Calculated properties

When mitrofanovite Pt₃Te₄ [R-3m, #166] is calculated with r2SCAN+rVV10, the unit cell volume (hexagonal axes) is 492.5 Å³ and the number of formula units Z is 3.